Computed values

compound; space group; theory; unit cell volume (Z = 4) [Å³]; volume per atom [Å³]
TiRuP (titanium ruthenium phosphide); Pnma, #62; DFT (r2SCAN); 164.3; 13.69